Calculations on MnGa₂AlS₆ (manganese gallium aluminum sulfide) (C2/c) (evaluated at temperature T = 600 K) with r²SCAN yield a lattice thermal conductivity of 2.3 W/(m K), an isotopically pure lattice thermal conductivity of 2.3 W/(m K), a lattice thermal conductivity in 100 nm grains of 1.6 W/(m K), a lattice thermal diffusivity of 1.1 mm²/s, an isochoric heat capacity of 2.10 MJ/(m³ K) and a heat capacity weighted anharmonic linewidth percent of frequency of 6.8.
Calculations on Cs3K3Ba4Ta2O12 (C2/m) with r2SCAN+rVV10 yield a bulk modulus of 67 GPa.
Calculations on intermetallic Y₅CoGa₂ (Pbam) with r²SCAN yield an electrons per atom (filled shells, Y 4d) of 2.0, a band centre from the Fermi level (filled shells, Y 4d) of -1.46 eV, an electrons per atom (filled shells, Co 3d) of 7.8, a band centre from the Fermi level (filled shells, Co 3d) of -1.89 eV, an electrons per atom (filled shells, Ga 4s) of 1.2 and a band centre from the Fermi level (filled shells, Ga 4s) of -6.12 eV.
Calculations on intermetallic Sr₂AgSn (P4/mmm) with r²SCAN yield a field gradient Vzz (Sr) of -2.32 ×10²¹ V/m², a field gradient's asymmetry (Sr) of 0.00, a quadrupole coupling size (Sr) of 17.1 MHz, a highest NQR line (Sr) of 2.86 MHz, a field gradient Vzz (Ag) of 3.16 ×10²¹ V/m² and a field gradient's asymmetry (Ag) of 0.00.
Calculations on intermetallic Ti₅Ta (P6̄2m) with optB88-vdW yield a density of states within about 0.2 eV of the Fermi level of 1.572 states/eV per atom.
Calculations on intermetallic Sc₂Rh₂Zn₁₅ (R3̄m) with r²SCAN yield an absorption of a small sphere in water (400 to 700 nm) of 17 μm²/μm³ and an absorption of a small sphere in water (700 to 1350 nm) of 3.6 μm²/μm³.
With r2SCAN with HSE06 band edges, we obtain for S on Zn's site in HgZnS2 (Cm) (site 2a at 0.49 0 0.48) (remark: further charges may be stable) a transition level above valence band (+3/+2) of 0.13 eV, a transition level below conduction band (+3/+2) of 1.39 eV, a transition level above valence band (+2/+1) of 0.32 eV, a transition level below conduction band (+2/+1) of 1.20 eV, a transition level above valence band (+1/0) of 0.65 eV and a transition level below conduction band (+1/0) of 0.87 eV.
Calculations on intermetallic BaZrZn₄ (P6/mmm) with r²SCAN yield a permittivity at 633 nm (ε1) of 1.0 and a permittivity at 633 nm (ε2) of 22.
Calculations on electrons in ZnIr2Se4 (Fd-3m) with HSE06 with spin–orbit coupling yield a highest power factor over relaxation time (with a coefficient of at least 100 microvolt per K, 300 K) of 13 ×10¹⁰ W/(m K² s).
With r2SCAN+rVV10, we obtain for C10H12O2S4W (P-1) an energy above hull of 193 meV/atom, a cohesive energy of 4.75 eV/atom, a density of 2.26 g/cm³ and a formation energy with spin-orbit coupling of -0.209 eV/atom.
With HSE06, we obtain for At2 Ce2 Sn1 (R3̄m) a calculated least direct gap of 0.46 eV.
With HSE06, we obtain for Zn(NO₃)₂·2H₂O (P2₁/c) a calculated least direct gap of 5.45 eV and a calculated band gap with spin-orbit coupling of 5.41 eV.
Calculations on intermetallic NiRuGa₂ (P4/mmm) with r²SCAN yield a density of 9.73 g/cm³, an energy above competing phases of 10 meV/atom, a cohesive energy of 4.55 eV/atom and a states at Fermi level of 0.34 per eV per atom.
Calculations on Hf2HgI2Br2 (C2/m) with r2SCAN+rVV10 yield a calculated smallest direct gap of 0.944 eV.
Calculations on Ca1 Ga2 S2 Se2 (Cccm) with r²SCAN yield a field gradient Vzz (Ca) of -1.49 ×10²¹ V/m², a field gradient's asymmetry (Ca) of 0.35, a quadrupole coupling size (Ca) of 1.47 MHz, a highest NQR line (Ca) of 0.311 MHz, a field gradient Vzz (Ga) of 2.86 ×10²¹ V/m² and a field gradient's asymmetry (Ga) of 0.96.
Calculations on tantalum digermanide (TaGe₂) (I4/mmm) with r²SCAN yield an electrons per atom (filled shells, Ta 5d) of 4.2, a band centre from the Fermi level (filled shells, Ta 5d) of -2.29 eV, an electrons per atom (filled shells, Ge 4s) of 1.4, a band centre from the Fermi level (filled shells, Ge 4s) of -8.35 eV, an electrons per atom (filled shells, Ge 4p) of 2.7 and a band centre from the Fermi level (filled shells, Ge 4p) of -3.63 eV.
With r²SCAN, we obtain for ScFe₆Ge₄ (scandium iron germanide) (R3̄m) a states at the Fermi level per eV per atom of its element (Sc 3d) of 0.44, a states at the Fermi level per eV per atom of its element (Fe 3d) of 0.29, a states at the Fermi level per eV per atom of its element (Ge 4s) of 0.018 and a states at the Fermi level per eV per atom of its element (Ge 4p) of 0.12.
Calculations on intermetallic La₈PbBi₅ (I4̄) with r2SCAN+rVV10 yield a net magnetic moment of 0.34 μB per atom.
With r2SCAN+rVV10, we obtain for C₂₄H₂₄O₂S₆ (P1̄) an electron density of states mass of 4.8 m_e, an effective density of conduction states at 300 K of 2.6e+20 per cm³, a distance to the next conduction band of 1.51 eV, a hole mass of 1.3 m_e, a hole density of states mass of 3.3 m_e and an effective density of valence states at 300 K of 1.5e+20 per cm³.
Calculations on Hg6SSe4Te (P3m1) with PET-MAD-S 1.6 (machine-learned potential) yield a formation energy of -0.23 eV per atom.
With r2SCAN+rVV10, we obtain for intermetallic Ba₂Pd (P6₃mc) a field gradient Vzz (Pd) of -0.93 ×10²¹ V/m², a field gradient's asymmetry (Pd) of 0.00, a quadrupole coupling size (Pd) of 14.9 MHz and a highest NQR line (Pd) of 4.48 MHz.
With r2SCAN+rVV10, we obtain for Heusler FeCo₂Sn (Fm3̄m) a volume of 13.1 Å³ per atom.
With r²SCAN, we obtain for NaScOsH₆ (sodium scandium osmium hydride) (F4̄3m) (cell parameters taken from NaLaOsH₆) a lowest optical phonon at the zone centre (negative if imaginary) of -197.9 cm⁻¹, a mean electronic relative permittivity of 5.781, a long-wavelength refractive index (mean over directions) of 2.404 and a birefringence (extraordinary less ordinary index) of 0.000.
With r2SCAN+rVV10, we obtain for Sb1 Sm1 Te1 (P4/nmm) a mean Bader basin volume (Sm) of 19.3 Å³, a mean Bader basin volume (Sb) of 30.3 Å³ and a mean Bader basin volume (Te) of 37.0 Å³.